Q: What does r2SCAN+U shifted to the HSE06 gap give for BaLa₂Cr₂O₇ in #139?
A: The direct optical absorption onset E_onset at 1 μm⁻¹ is 4.17 eV, the computed offset of the absorption onset above the band gap is 0.46 eV, the direct optical absorption onset E_onset at 10 μm⁻¹ is 4.82 eV, the α at 589 nm (direct transitions only) is 0.00 per μm and the η_max of an ideal 0.5 μm thick solar cell (direct transitions only) is 0.0 %.

Q: What does r2SCAN shifted to the HSE06 gap give for AgB₄O₆F in #5?
A: The direct optical absorption onset E_onset at 1 μm⁻¹ is 6.22 eV, the computed offset of the absorption onset above the band gap is 0.72 eV, the direct optical absorption onset E_onset at 10 μm⁻¹ is 8.19 eV, the α at 589 nm (direct transitions only) is 0.00 per μm and the η_max of an ideal 0.5 μm thick solar cell (direct transitions only) is 0.0 %.

Q: What does r2SCAN+rVV10 shifted to the HSE06 gap give for C₁₁H₁₄O₅ in #4?
A: The direct optical absorption onset E_onset at 1 μm⁻¹ is 4.67 eV, the computed offset of the absorption onset above the band gap is 0.00 eV, the direct optical absorption onset E_onset at 10 μm⁻¹ is 4.98 eV, the α at 589 nm (direct transitions only) is 0.00 per μm and the η_max of an ideal 0.5 μm thick solar cell (direct transitions only) is 0.0 %.

Q: What does r2SCAN shifted to the HSE06 gap give for Ba₂Zn₂B₆O₁₃ in #2?
A: The direct optical absorption onset E_onset at 1 μm⁻¹ is 6.43 eV, the computed offset of the absorption onset above the band gap is 0.45 eV, the direct optical absorption onset E_onset at 10 μm⁻¹ is 7.57 eV, the α at 589 nm (direct transitions only) is 0.00 per μm and the η_max of an ideal 0.5 μm thick solar cell (direct transitions only) is 0.0 %.

Task: estimate the r2SCAN shifted to the HSE06 gap result for RbPaN₂ in #166.
Answer: direct optical absorption onset E_onset at 1 μm⁻¹ 3.47 eV, computed offset of the absorption onset above the band gap 0.38 eV, direct optical absorption onset E_onset at 10 μm⁻¹ 3.71 eV, α at 589 nm (direct transitions only) 0.00 per μm and η_max of an ideal 0.5 μm thick solar cell (direct transitions only) 1.5 %

Q: What does r2SCAN shifted to the HSE06 gap give for KBa₂Ta₃O₁₀ in #123?
A: The direct optical absorption onset E_onset at 1 μm⁻¹ is 4.65 eV, the computed offset of the absorption onset above the band gap is 1.17 eV, the direct optical absorption onset E_onset at 10 μm⁻¹ is 5.07 eV, the α at 589 nm (direct transitions only) is 0.00 per μm and the η_max of an ideal 0.5 μm thick solar cell (direct transitions only) is 0.0 %.

Q: What does r2SCAN+rVV10 shifted to the HSE06 gap give for BaAtF in #129?
A: The direct optical absorption onset E_onset at 1 μm⁻¹ is 4.81 eV, the computed offset of the absorption onset above the band gap is 0.23 eV, the direct optical absorption onset E_onset at 10 μm⁻¹ is 5.38 eV, the α at 589 nm (direct transitions only) is 0.00 per μm and the η_max of an ideal 0.5 μm thick solar cell (direct transitions only) is 0.0 %.

Q: What does r2SCAN+U shifted to the HSE06 gap give for CeZnB5O10 in P21/c?
A: The direct optical absorption onset E_onset at 1 μm⁻¹ is 6.93 eV, the computed offset of the absorption onset above the band gap is 2.23 eV, the direct optical absorption onset E_onset at 10 μm⁻¹ is 8.49 eV, the α at 589 nm (direct transitions only) is 0.00 per μm and the η_max of an ideal 0.5 μm thick solar cell (direct transitions only) is 0.0 %.

Task: estimate the r2SCAN shifted to the HSE06 gap result for Li₂SrCeF₈ in #82.
Answer: direct optical absorption onset E_onset at 1 μm⁻¹ 4.81 eV, computed offset of the absorption onset above the band gap 0.01 eV, direct optical absorption onset E_onset at 10 μm⁻¹ 4.86 eV, α at 589 nm (direct transitions only) 0.00 per μm and η_max of an ideal 0.5 μm thick solar cell (direct transitions only) 0.0 %

Q: What does r2SCAN+rVV10 shifted to the HSE06 gap give for C₁₄H₁₆O₄S in #2?
A: The direct optical absorption onset E_onset at 1 μm⁻¹ is 4.35 eV, the computed offset of the absorption onset above the band gap is 0.04 eV, the direct optical absorption onset E_onset at 10 μm⁻¹ is 4.69 eV, the α at 589 nm (direct transitions only) is 0.00 per μm and the η_max of an ideal 0.5 μm thick solar cell (direct transitions only) is 0.0 %.

Q: What does r2SCAN+rVV10 shifted to the HSE06 gap give for Rb₂AlBr₅ in #107?
A: The direct optical absorption onset E_onset at 1 μm⁻¹ is 4.86 eV, the computed offset of the absorption onset above the band gap is 0.43 eV, the direct optical absorption onset E_onset at 10 μm⁻¹ is 5.85 eV, the α at 589 nm (direct transitions only) is 0.00 per μm and the η_max of an ideal 0.5 μm thick solar cell (direct transitions only) is 0.0 %.

Task: estimate the r2SCAN shifted to the HSE06 gap result for Rb₂Li₄Gd₄S₉ in #12.
Answer: direct optical absorption onset E_onset at 1 μm⁻¹ 3.30 eV, computed offset of the absorption onset above the band gap 0.42 eV, direct optical absorption onset E_onset at 10 μm⁻¹ 3.82 eV, α at 589 nm (direct transitions only) 0.00 per μm and η_max of an ideal 0.5 μm thick solar cell (direct transitions only) 2.2 %

Q: What does r2SCAN+rVV10 shifted to the HSE06 gap give for C₄H₈F₄O₂Te in #15?
A: The direct optical absorption onset E_onset at 1 μm⁻¹ is 5.31 eV, the computed offset of the absorption onset above the band gap is 0.02 eV, the direct optical absorption onset E_onset at 10 μm⁻¹ is 5.52 eV, the α at 589 nm (direct transitions only) is 0.00 per μm and the η_max of an ideal 0.5 μm thick solar cell (direct transitions only) is 0.0 %.

Q: What does r2SCAN shifted to the HSE06 gap give for NaNd2OsO6 in P21/c (remark: 4f levels left out)?
A: The direct optical absorption onset E_onset at 1 μm⁻¹ is 2.79 eV, the computed offset of the absorption onset above the band gap is 0.12 eV, the direct optical absorption onset E_onset at 10 μm⁻¹ is 3.07 eV, the α at 589 nm (direct transitions only) is 0.00 per μm and the η_max of an ideal 0.5 μm thick solar cell (direct transitions only) is 5.8 %.

Task: estimate the r2SCAN+U shifted to the HSE06 gap result for CrVCl4 in C2/c.
Answer: direct optical absorption onset E_onset at 1 μm⁻¹ 3.24 eV, computed offset of the absorption onset above the band gap 0.07 eV, direct optical absorption onset E_onset at 10 μm⁻¹ 5.79 eV, α at 589 nm (direct transitions only) 0.00 per μm and η_max of an ideal 0.5 μm thick solar cell (direct transitions only) 2.4 %

Q: What does r2SCAN shifted to the HSE06 gap give for Zn₂NCl in #122?
A: The direct optical absorption onset E_onset at 1 μm⁻¹ is 3.20 eV, the computed offset of the absorption onset above the band gap is 0.03 eV, the direct optical absorption onset E_onset at 10 μm⁻¹ is 4.33 eV, the α at 589 nm (direct transitions only) is 0.00 per μm and the η_max of an ideal 0.5 μm thick solar cell (direct transitions only) is 2.7 %.

Q: What does r2SCAN+rVV10 shifted to the HSE06 gap give for CsAgBeCl₄ in #11?
A: The direct optical absorption onset E_onset at 1 μm⁻¹ is 5.71 eV, the computed offset of the absorption onset above the band gap is 0.66 eV, the direct optical absorption onset E_onset at 10 μm⁻¹ is 6.22 eV, the α at 589 nm (direct transitions only) is 0.00 per μm and the η_max of an ideal 0.5 μm thick solar cell (direct transitions only) is 0.0 %.

Task: estimate the r2SCAN shifted to the HSE06 gap result for TiO₂-II.
Answer: direct optical absorption onset E_onset at 1 μm⁻¹ 4.26 eV, computed offset of the absorption onset above the band gap 0.07 eV, direct optical absorption onset E_onset at 10 μm⁻¹ 4.46 eV, α at 589 nm (direct transitions only) 0.00 per μm and η_max of an ideal 0.5 μm thick solar cell (direct transitions only) 0.0 %

Task: estimate the r2SCAN+rVV10 shifted to the HSE06 gap result for Rb2PoBr2Cl4 in I4/m.
Answer: direct optical absorption onset E_onset at 1 μm⁻¹ 4.00 eV, computed offset of the absorption onset above the band gap 0.35 eV, direct optical absorption onset E_onset at 10 μm⁻¹ 4.05 eV, α at 589 nm (direct transitions only) 0.00 per μm and η_max of an ideal 0.5 μm thick solar cell (direct transitions only) 0.0 %

Task: estimate the r2SCAN+rVV10 shifted to the HSE06 gap result for YBr₄ in #12.
Answer: direct optical absorption onset E_onset at 1 μm⁻¹ 3.37 eV, computed offset of the absorption onset above the band gap 0.03 eV, direct optical absorption onset E_onset at 10 μm⁻¹ 4.81 eV, α at 589 nm (direct transitions only) 0.00 per μm and η_max of an ideal 0.5 μm thick solar cell (direct transitions only) 1.1 %

Task: estimate the r2SCAN shifted to the HSE06 gap result for La2SnO2S3 in Pnma.
Answer: direct optical absorption onset E_onset at 1 μm⁻¹ 2.91 eV, computed offset of the absorption onset above the band gap 0.07 eV, direct optical absorption onset E_onset at 10 μm⁻¹ 3.77 eV, α at 589 nm (direct transitions only) 0.00 per μm and η_max of an ideal 0.5 μm thick solar cell (direct transitions only) 5.5 %

Q: What does r2SCAN+rVV10 shifted to the HSE06 gap give for SrEu₂I₆ in #162?
A: The direct optical absorption onset E_onset at 1 μm⁻¹ is 3.46 eV, the computed offset of the absorption onset above the band gap is 0.11 eV, the direct optical absorption onset E_onset at 10 μm⁻¹ is 3.83 eV, the α at 589 nm (direct transitions only) is 0.00 per μm and the η_max of an ideal 0.5 μm thick solar cell (direct transitions only) is 1.4 %.

Task: estimate the r2SCAN+rVV10 shifted to the HSE06 gap result for Rb4InBr5 in I4.
Answer: direct optical absorption onset E_onset at 1 μm⁻¹ 3.92 eV, computed offset of the absorption onset above the band gap 0.02 eV, direct optical absorption onset E_onset at 10 μm⁻¹ 3.92 eV, α at 589 nm (direct transitions only) 0.00 per μm and η_max of an ideal 0.5 μm thick solar cell (direct transitions only) 0.1 %

Task: estimate the r2SCAN+rVV10 shifted to the HSE06 gap result for Ra4SeS3 in Cmmm.
Answer: direct optical absorption onset E_onset at 1 μm⁻¹ 3.22 eV, computed offset of the absorption onset above the band gap 0.03 eV, direct optical absorption onset E_onset at 10 μm⁻¹ 3.68 eV, α at 589 nm (direct transitions only) 0.00 per μm and η_max of an ideal 0.5 μm thick solar cell (direct transitions only) 2.7 %